Simulation summary

- Fe3Ge2O8 (P21/c): r²SCAN+U root-mean-square displacement of Fe along one axis at 0 K 0.040 Å, root-mean-square displacement of Ge along one axis at 0 K 0.034 Å, root-mean-square displacement of O along one axis at 0 K 0.055 Å
- tetragonal lanthanum gallium telluride La5GaTe8 (I-4): HSE06 + SOC S (undoped, τ ∝ 1/DOS, 900 K) -549 uV/K
- TiZrSnC (P63mc): HSE06 calculated band-gap energy 0.00 eV
- monoclinic Ca4DyO(BO3)3 (Cm): r²SCAN first moment of the normalized calcium partial phonon density of states 226 cm-1, first moment of the normalized dysprosium partial phonon density of states 130 cm-1, first moment of the normalized boron partial phonon density of states 904 cm-1, first moment of the normalized oxygen partial phonon density of states 462 cm-1
- Ca2CrPt4Ge3 (P-4m2): r²SCAN Ca-3d N(EF) per eV per Ca atom 0.26, Cr-3d N(EF) per eV per Cr atom 0.37, Pt-5d N(EF) per eV per Pt atom 0.46, Ge-4s N(EF) per eV per Ge atom 0.034, Ge-4p N(EF) per eV per Ge atom 0.50
- hafnium zirconium oxide HfZrO4 (P-4m2), under 10 GPa pressure: GLLB-SC (remark: doubtful: the result may have an error that comes from the set-up or the analysis) calculated smallest direct gap 7.648 eV
- monoclinic barium titanium oxide Ba2Ti3O8 (C2/m): SevenNet-l3i5 (machine-learned potential) max. Γ phonon freq. (computed cell) 652.0 cm-1
- tetragonal Mn5SiB2 (I4/mcm), neutral vacant Si site, Si-rich: r²SCAN formation energy of the unrelaxed defect 3.11 eV
- monoclinic Ag2Al2TeS3 (C2), N dopant on a S site, 2b site (0, 0.74, 0.5): r²SCAN with HSE06 band edges number of unpaired spins in charge state 0 1, number of unpaired spins in charge state -1 0.00
- monoclinic Ru-Cu-Zn compound RuCu2Zn8 (C2/m): r²SCAN elastic stiffness constant C11 181 GPa, elastic stiffness constant C12 121 GPa, elastic stiffness constant C13 70.7 GPa, elastic stiffness constant C22 149 GPa, elastic stiffness constant C23 119 GPa, elastic stiffness constant C33 196 GPa
- hexagonal barium gallium oxide BaGa12O19 (P6_3mc): r²SCAN enthalpy of formation -2.17 eV atom⁻¹
- monoclinic tantalum tungsten nitride Ta5W3N8 (C2/m): optB88-vdW calculated band-gap energy 0.00 eV
- BaAl2SnS6 (C2/c): r²SCAN+rVV10 shear modulus of elasticity 23.2 GPa, Young's modulus 61.1 GPa, Poisson's ratio σ 0.32, density ρ 3.53 g/cm3, bulk modulus 55.2 GPa, universal elastic anisotropy (AU) 0.89
- V2Ir3Ga (P4/mmm): r²SCAN V-3d N(EF) per eV per V atom 1.08, Ir-5d N(EF) per eV per Ir atom 0.32, Ga-4s N(EF) per eV per Ga atom 0.022, Ga-4p N(EF) per eV per Ga atom 0.080
- orthorhombic Pd-Ag-Ga compound Pd3Ag2Ga (Cmmm): r²SCAN average volume per atom 15.5 A^3/atom
- perovskite HoScO3, holes: HSE06 Seebeck coefficient S at T = 900 K and doping concentration 1e+18 cm⁻³ 778 uV/K, Seebeck coefficient S at T = 900 K and doping concentration 1e+19 cm⁻³ 580 uV/K, Seebeck coefficient S at T = 900 K and doping concentration 1e+20 cm⁻³ 384 uV/K, Seebeck coefficient S at T = 900 K and doping concentration 1e+21 cm⁻³ 203 uV/K